First-principles data

According to WC, the (110) surface of Zr2TaRh [P4/mmm] (9.3 Å film) has a calculated band gap of 0.00 eV.
At the DFT-HSE06 level, In2HgCu2SeS4 [#8] shows a calculated band gap of 0.74 eV.
At the r2SCAN+rVV10 level, AgLaSe2 [#113] shows a calculated band gap of 1.43 eV.
According to r2SCAN+rVV10, NbNa2Br6 [#148] has a calculated band gap of 0.32 eV.